formula, space group, case, theory, remark, result
HfPd6Sn, Fm-3m, -, r²SCAN, -, G 76 GPa; elastic modulus 201 GPa
Ge1 O4 Ti1, Cmmm, for T = 300 K, r²SCAN, -, median heat-carrier speed in the most thermally conductive direction 4.5 km/s; median relaxation time τ of the heat carriers in the direction of maximum thermal conductivity 4.0 ps
Cs2KNpO4, P2/m, -, r²SCAN shifted to the HSE06 gap, -, direct absorption onset at α = 1 μm⁻¹ 2.96 eV; theoretical offset of the absorption onset above the band gap 0.04 eV; direct absorption onset at α = 10 μm⁻¹ 3.00 eV; direct-transition absorption coefficient α(589 nm) 0.00 per μm; ideal solar conversion efficiency of a 0.5 micron thick PV cell without phonon-assisted absorption 4.9 %
Nd1 S2 Tl1, R-3m, -, HSE, 4f levels left out, theoretical minimum direct band gap 3.01 eV; theoretical band gap including spin-orbit coupling 2.16 eV
B1 Ce3 O3 S3, P-1, -, r²SCAN, -, nearest-neighbour bond length d(B–O) 1.37 Å; nearest-neighbour bond length d(Ce–O) 2.37 Å; nearest-neighbour bond length d(Ce–S) 2.86 Å
Ag1 F4 In1, C2/c, -, r²SCAN, -, hole effective mass m_h* at 10° from the (100) normal 6.9 m0; effective mass of holes in the b direction 42 m0; hole effective mass at 10° from the c axis 44 m0
Cu1 Lu1 O2, P63/mmc, -, r²SCAN, -, bulk modulus divided by modulus of rigidity 3.45; longitudinal speed of sound 4.93 km/s; transverse acoustic velocity 2.26 km/s; average sound velocity 2.54 km/s; Debye temperature (Θ_D) 311 K; glass limit of κ_lat 0.89 W m-1 K-1
Ba2 Bi2 O5, P4/mmm, -, HSE06 + spin-orbit coupling, -, S_undoped(300 K) with DOS scattering -15 μV/K; S_undoped(600 K) with DOS scattering -2 μV/K; S_undoped(900 K) with DOS scattering 9 μV/K
Ga2 Mn1 O8 Po1, Cmmm, -, r²SCAN, -, energy separation to the next valence band of the same spin 0.26 eV
AuGe(PO4)2, C2/m, -, HSE, -, highest Au on-site moment magnitude within atom-centered spheres 0.48 μB
Ga1 S3 Sc1, Pnma, -, r²SCAN, -, ⟨V_Bader⟩(Sc) 10.1 Å3; ⟨V_Bader⟩(Ga) 12.6 Å3; ⟨V_Bader⟩(S) 30.2 Å3
Bi1 Sc1 Se3, R3m, for T = 600 K, r²SCAN+rVV10, -, lattice thermal conductivity along the a axis within a single 100 nm grain 1.6 W m-1 K-1; lattice thermal conductivity along the b axis within a single 100 nm grain 1.6 W m-1 K-1; lattice contribution to the thermal conductivity along c within one grain of size 100 nm 0.35 W m-1 K-1
Ba8 Ge2 Zn1, C2/m, -, r²SCAN, -, net magnetization 0.00 μB/atom
m-hafnium dioxide, -, Zr_Hf center, PBE0, -, (0/-) CTL above the VBM 5.99 eV
N1 Si1 Y3, Cmcm, -, MACE-MPA-0 (machine-learned potential), -, atomic volume 20.6 Å³/atom
dibarium silicide, Pnma, n-type conduction, HSE06 + spin-orbit coupling, -, highest power factor normalised by the relaxation time at 600 K with a Seebeck coefficient of magnitude no less than 100 microvolts per K 6.6 ×10¹⁰ W/(m K² s); highest power factor normalised by the relaxation time at 900 K with a Seebeck coefficient of magnitude no less than 100 microvolts per K 15 ×10¹⁰ W/(m K² s)